{"compound": "tetragonal AlCuS2", "space_group": "P42/m", "method": "DFT (PBEsol)", "unit-cell volume [Å³]": 178.9, "number of formula units Z": 2, "volume per atom [Å³]": 22.37}
{"compound": "orthorhombic Al6Ta5", "space_group": "Cmmm", "method": "r2SCAN meta-GGA", "unit-cell volume (22 atoms) [Å³]": 360.9, "volume per atom [Å³]": 16.40}
{"compound": "monoclinic Ni2RuPtSi4", "space_group": "Pm", "method": "r2SCAN meta-GGA", "unit-cell volume (Z = 1) [Å³]": 105.5}
{"compound": "monoclinic Pb3Sn3STe5", "space_group": "Cm", "method": "WC", "unit-cell volume [Å³]": 751.0, "number of atoms in the cell": 24}